DFT results

Crystal, Symmetry, Theory, ω_log [meV], Intrinsic London penetration depth [nm], Clean-limit coherence length [nm], Product λ⟨ω²⟩ of EPC constant and mean square phonon frequency [meV²]
rhombohedral In2SbTe4, R-3m, DFT-PBEsol, 7.1, 74, 1314, 41